formula & symmetry & system & functional & remark & result \\
\hline
AgGaSn2 & P4/mmm & - & SCAN+rVV10 & - & near-Fermi-level density of states (DOS, window half-width ≈ 0.2 eV) 0.349 states/eV per atom \\
monoclinic Ga₂Mg₂N₄Sr & Cm, No. 8 & - & r2SCAN & - & percent expansion of the a axis for 1% volume expansion 0.34; relative change in lattice constant b (%) for a volume expansion of 1% 0.31; percent c-axis strain at 1% volumetric strain 0.34 \\
Ta(110) on Hf-ended SrHfO3(010) (orthorhombic perovskite structure) & - & - & r2SCAN+rVV10 & - & equilibrium interface separation d_eq 2.23 Å \\
NbV5C3 & C2/m & - & r2SCAN & - & mean atoms-in-molecules (AIM) charge on Nb 1.06 e; mean atoms-in-molecules (AIM) charge on V 1.01 e; mean atoms-in-molecules (AIM) charge on C -2.04 e \\
orthorhombic La₃Pt₄Zn₄ & Immm, No. 71 & - & r2SCAN & - & mean atoms-in-molecules (AIM) charge on La 1.58 e; mean atoms-in-molecules (AIM) charge on Pt -1.39 e; mean atoms-in-molecules (AIM) charge on Zn 0.20 e \\
orthorhombic As₄Ba₂Sr & Fdd2, No. 43 & C-on-As substitution (C_As), 16b (0.08, 0, 0.01) & r2SCAN+rVV10 with HSE06 band edges & - & emission FWHM at room temperature for hole capture in charge state -1 0.33 eV \\
tetragonal ClNdTe & P4/nmm, No. 129 & - & r2SCAN + spin-orbit coupling & The undoped crystal's own electrons and holes change the coefficient by 10 μV/K or more up to 10¹⁸ per cm³ at 600 K and up to 10¹⁹ at 900 K, and the second set's often at heavier doping and lower temperature too. Those values hang on the gap, and on giving electrons and holes the same relaxation time. r2SCAN usually makes a gap too narrow. In the DFT code and without spin-orbit coupling, HSE06 gives these bands a gap of 1.00 eV & Seebeck tensor component S_aa at room temperature without doping 98 μV K⁻¹; Seebeck tensor component S_aa at 600 K without doping 12 μV K⁻¹; Seebeck tensor component S_aa at 900 K without doping -28 μV K⁻¹; intrinsic S_cc(300 K) -444 μV K⁻¹; intrinsic S_cc(600 K) -258 μV K⁻¹; intrinsic S_cc(900 K) -173 μV K⁻¹ \\
monoclinic Br₈KSbSr₂ & P2/m, No. 10 & - & r2SCAN+rVV10 & - & hull distance 76 meV atom⁻¹; cohesive energy of the solid 3.32 eV/atom; volumetric mass density 3.72 g/cm^3; formation energy E_f calculated with spin–orbit coupling (SOC) -1.696 eV/atom \\
monoclinic ordered MgGe₀.₅Si₀.₅N₂ & Pc, No. 7 & - & HSE06 & - & minimum vertical separation between the two lowest conduction bands near the CBM (HSE06, up to 5 eV) 1.75 eV \\
rhombohedral Co₃Th(01-15) & R-3m, No. 166 & - & r2SCAN & - & surface energy per unit area 1.61 J/m^2 \\
hexagonal Ag₆BaIn₄ & P-6, No. 174 & - & r2SCAN & - & shear modulus 17.9 GPa; tensile modulus 49.1 GPa; Poisson ratio (ν) 0.37; volumetric mass density 8.27 g/cm^3; bulk modulus 63.6 GPa; elastic anisotropy (universal index) 1.1 \\
trigonal rubidium thulium double tungstate(0001) & P-3m1, No. 164 & - & RPBE & relaxed again to a c axis 8% longer than its try's & E_ads(H) from RPBE 1.47 eV \\